Computed values

With vdW-DF-cx, we obtain for In2B2P3As (P3m1) a unit cell volume (8 atoms) of 143.8 Å³ and a volume per atom of 17.97 Å³.

With r²SCAN, we obtain for CaLa2ZrO6 (#146) a cell volume V (hexagonal axes) of 449.7 Å³ and a number of formula units Z of 3.

With r²SCAN, we obtain for TiTaSi (Fmmm) a cell volume V (24 atoms) of 377.5 Å³ and a volume per atom of 15.73 Å³.

Calculations on hexagonal Ag2O (#164) with LDA yield a unit-cell volume of 39.29 Å³ and a number of atoms in the cell of 3.

Calculations on TiTaVCo3Ge2Bi (Cm) with r²SCAN yield a volume of the unit cell (18 atoms) of 280.4 Å³ and a volume per atom of 15.58 Å³.

Calculations on Ti6Tl2O (#225) with SCAN yield a unit cell volume (36 atoms) of 576.3 Å³.

Calculations on MoAg (#11) with PBEsol yield a unit cell volume (4 atoms) of 63.95 Å³.

Calculations on KAgF3 (#140) with r²SCAN yield a cell volume V of 322.4 Å³ and a number of atoms in the cell of 20.

Calculations on NaGaS2 (#33) with r²SCAN yield a cell volume V (16 atoms) of 369.1 Å³.

Calculations on ordered Cd0.5Zn0.5F2 (#88) with PBE yield a unit cell volume of 316.5 Å³, a number of atoms in the cell of 24 and a volume per atom of 13.19 Å³.

With PET-OMAD-S (machine-learned potential), we obtain for YSbS3 (P21/m) a volume of the unit cell (10 atoms) of 222.7 Å³.

Calculations on LuAl3O6 (R-3) with PBE yield a volume of the conventional unit cell (hexagonal axes) of 594.3 Å³ and a number of atoms in the cell of 60.